Q: What does r²SCAN+rVV10 give for monazite-type anhydrous calcium sulfate?
A: The net spin moment is 0.0 μB/atom.

Q: What does r2SCAN meta-GGA give for SnZnBaSe4 (space group #125)?
A: The net spin moment is 0.0 μB/atom.

Task: estimate the r²SCAN+U+rVV10 result for Tl2GaTiBr6 (space group P-1).
Answer: net spin moment 0.0 μB/atom

Q: What does TASK give for SnVMoS6 (space group P3m1) (at 2 GPa)?
A: The net spin moment is 0.1 μB/atom.

Q: What does r2SCAN meta-GGA give for Al3Mg2LiTe7 (space group #5)?
A: The net spin moment is 0.0 μB/atom.

Task: estimate the r2SCAN meta-GGA result for Cd3Ti2O7 (space group Cmc21).
Answer: net spin moment 0.0 μB/atom

Q: What does r2SCAN meta-GGA give for kagome FeSn (space group P6/mmm)?
A: The net spin moment is 1.2 μB/atom.

Q: What does r²SCAN+U give for CrNbO4 (space group I-4m2)?
A: The net spin moment is 0.5 μB/atom.

Q: What does r2SCAN meta-GGA give for gadolinium orthogallate (space group #62)?
A: The net spin moment is 0.0 μB/atom.

Task: estimate the r2SCAN meta-GGA result for platinum(II) fluoride (space group #14).
Answer: net spin moment 0.0 μB/atom

Q: What does r2SCAN meta-GGA give for Nb2Ti2C3 (space group #12)?
A: The net spin moment is 0.0 μB/atom.

Task: estimate the r2SCAN meta-GGA result for Y11Mg9Pt4 (space group Cmmm).
Answer: net spin moment 0.0 μB/atom

Task: estimate the r2SCAN meta-GGA result for SnYSr2O6 (space group #14).
Answer: net spin moment 0.1 μB/atom

Q: What does r2SCAN meta-GGA give for HfYGe2 (space group #31)?
A: The net spin moment is 0.0 μB/atom.

Task: estimate the r2SCAN meta-GGA result for Pu2ScLiS4 (space group #10).
Answer: net spin moment 0.0 μB/atom

Q: What does r²SCAN+rVV10 give for C10H12CoN2O8P2 (space group P-1)?
A: The net spin moment is 0.0 μB/atom.

Q: What does r2SCAN meta-GGA give for Sc2TiGaO (space group P4/mmm)?
A: The net spin moment is 0.2 μB/atom.

Q: What does r²SCAN+U give for PtFeSr4O8 (space group #65)?
A: The net spin moment is 0.4 μB/atom.

Q: What does r²SCAN+rVV10 give for PtBiS3 (space group #12)?
A: The net spin moment is 0.0 μB/atom.

Q: What does r²SCAN+rVV10 give for Ni2La2Te5 (space group #55)?
A: The net spin moment is 0.0 μB/atom.

Task: estimate the OFR2 result for Pt4CoNi (space group P4/nmm).
Answer: net spin moment 0.7 μB/atom

Task: estimate the r2SCAN meta-GGA result for Nb3VS6 (space group P6322).
Answer: net spin moment 0.0 μB/atom

Q: What does HSE06+D3 give for B3 beryllium monosulfide?
A: The net spin moment is 0.0 μB/atom.

Task: estimate the HSE06 hybrid DFT result for ZnGeClF3 (space group #198).
Answer: net spin moment 0.0 μB/atom